{"compound": "Mg3Bi2O", "space_group": "Cmcm", "method": "r2SCAN+rVV10", "unit cell volume [Å³]": 515.8, "number of formula units Z": 4, "volume per atom [Å³]": 21.49}
{"compound": "AgCuSe (copper silver selenide)", "space_group": "P4/nmm, #129", "method": "r2SCAN", "unit cell volume [Å³]": 105.4, "number of formula units Z": 2}
{"compound": "Cu3NbSe2S2", "space_group": "Cmm2, #35", "method": "PBE", "cell volume (Z = 2) [Å³]": 357.4}
{"compound": "Mg5Zn3", "space_group": "Amm2", "method": "PBEsol", "volume of the unit cell [Å³]": 294.2, "number of atoms in the cell": 16}
{"compound": "ScTe (scandium monotelluride)", "space_group": "Cmcm, #63", "method": "PBEsol", "unit-cell volume (Z = 8) [Å³]": 390.6}
{"compound": "In2VSe4 (indium vanadium selenide)", "space_group": "P-3m1, #164", "method": "r2SCAN+rVV10", "unit cell volume [Å³]": 185.2, "number of formula units Z": 1}
{"compound": "Ti2CN", "space_group": "R-3m", "method": "r2SCAN", "volume of the unit cell (hexagonal axes, 12 atoms) [Å³]": 118.2, "volume per atom [Å³]": 9.850}
{"compound": "Mn2O3 (manganese(III) oxide)", "space_group": "Fdd2, #43", "method": "r2SCAN+U", "unit-cell volume [Å³]": 404.8, "number of atoms in the cell": 40}
{"compound": "O3-NaTiO2", "method": "r2SCAN+U+rVV10", "volume of the conventional unit cell (hexagonal axes) [Å³]": 131.0, "number of atoms in the cell": 12}
{"compound": "NaAg3O4 (sodium silver oxide)", "space_group": "Pmmm, #47", "method": "r2SCAN", "cell volume V (8 atoms) [Å³]": 106.3}
{"compound": "RuWCN", "space_group": "P63mc", "method": "SevenNet-l3i5 (machine-learned potential)", "volume of the unit cell [Å³]": 83.20, "number of formula units Z": 2}
{"compound": "In6WO12 (indium tungsten oxide)", "space_group": "R-3, #148", "method": "PET-OMat-S (machine-learned potential)", "cell volume (hexagonal axes) [Å³]": 733.1, "number of formula units Z": 3}